Simulation summary

TiGeO4 (space group Cmmm, orthorhombic) | r²SCAN, of the electrons alone, at long wavelengths | birefringence δ 0.267 | refractive index n 2.319